First-principles data

r2SCAN+D3(BJ) gives Hg₄CdSeTe₄ (R3m) a volume of the unit cell (hexagonal axes, 30 atoms) of 1009 Å³ and a volume per atom of 33.62 Å³.

r2SCAN predicts that YCoCH (P4₂/mmc) has a unit cell volume (8 atoms) of 91.04 Å³.

r2SCAN gives LaNiPt₄ (P6̄m2) a volume of the unit cell (Z = 1) of 107.0 Å³.

WC predicts that Pt₃Cu (P6₃/mmc) has a cell volume (Z = 2) of 115.1 Å³.